HSE run on Al3 Cu2 Ni1 Zr3 (P-62m), (10-10) face, 11.2 Å thick finished: work function φ = 3.27 eV
r²SCAN0 run on In1 N3 Sc2 (P-3m1), at 8 GPa finished: calculated smallest direct gap = 4.332 eV